tetragonal Nb$_2$VSb (space group P4$_2$/mmc); r2SCAN; states at the Fermi level 0.45 per eV per atom
rhombohedral BaPt$_2$Cu (space group R3m); r2SCAN; states at the Fermi level 0.72 per eV per atom